Simulation summary

crystal; space group; case; functional; remark; result
Np2AuSb4; P-4m2; -; r2SCAN+rVV10; -; DOS(EF) 0.59 per eV per atom
RaAgSH; P4/nmm; -; r2SCAN; -; "elastic stiffness coefficient c13 34.89 GPa; elastic stiffness coefficient c33 56.32 GPa; elastic stiffness coefficient c44 29.00 GPa; VRH Poisson's ratio 0.289; longitudinal sound velocity vl (polycrystalline) 3.324 km s⁻¹; transverse sound velocity vt of the polycrystalline aggregate 1.811 km s⁻¹"
MoC1−xPx (x = 0.267); P-6m2; statistically disordered mixed crystal; r2SCAN; -; average volume per atom 11.4 A^3/atom
FeCr2Se4; C2/m; -; r2SCAN and PBEsol+U; -; static relative permittivity 20.4
Mn3Co3Ga2; Pmmm; -; r2SCAN; -; "width of the photon-energy range with hyperbolic dispersion 0.00 eV; mean imaginary part of the interband dielectric function from 800 to 2500 nm 39"
Cd3Hg3S2Te4; Pm; point defect Vac_{Cd}^0 (next to 4 Te), pure-element reservoirs, 24-atom supercell; N12; doubtful: it includes the strain energy of another functional's geometry; defect formation energy 1.98 eV
AuCu3-type YSn3; Pm-3m; (100) surface, ending in YSn over 2 Sn; r2SCAN; -; electron work function 3.65 eV
Ba2GdPaO6; C2/m; -; r2SCAN; -; net magnetic moment μ 0.70 Bohr magnetons per atom
Tb3GaO6; Cmc21; -; r2SCAN; signs depend on the cell's orientation; "SHG coefficient d33 -1.88 pm/V; SHG coefficient d31 1.15 pm/V; SHG coefficient d32 0.88 pm/V"
In2TeSe4; I4/m; holes; HSE06+SOC; -; "Seebeck coefficient (1e+18 cm⁻³ doping, 300 K) 707 uV/K; Seebeck coefficient (1e+19 cm⁻³ doping, 300 K) 509 uV/K; Seebeck coefficient (1e+20 cm⁻³ doping, 300 K) 312 uV/K; Seebeck coefficient (1e+21 cm⁻³ doping, 300 K) 129 uV/K"
Ag5SeF4; I4/m; -; r2SCAN; -; DOS(EF) 0.47 per eV per atom
BiInSe3; Pnma; -; r2SCAN+rVV10; -; "K/G 2.30; longitudinal wave velocity 2.87 km s⁻¹; speed of sound (transverse waves) 1.51 km s⁻¹; average sound velocity 1.69 km s⁻¹; Debye characteristic temperature 167 K; glass limit of κ_lat 0.36 W/m-K"
AgAuS2; C2/m; +2.25% biaxial strain in the (010) plane, other dimensions held; r2SCAN+D3(BJ); -; "electronic density of states near the Fermi level (within about 0.2 eV) 0.077 states/eV per atom; E(ε) − E(0) 4.961 meV atom⁻¹; ⟨σ∥⟩ (tension positive) 1.740 GPa"
K4Mn3F10; I4/mmm; -; HSE06; -; calculated bandgap 4.97 eV
Fe2RuPt8; C2/m; -; r2SCAN; -; "Fe-3d N(EF) per eV per Fe atom 0.69; Ru-4d N(EF) per eV per Ru atom 1.17; Pt-5d N(EF) per eV per Pt atom 0.67"
Ti6SnSb2; -; film with its surfaces parallel to the (10-10) planes, approximately 12 Å thick, indexed in the ordered unit cell, with Hf on the outermost Ti sites; PBEsol; -; "DOS spin polarization near EF -13.34 %; highest spin moment of any atom 0.529 μ_B"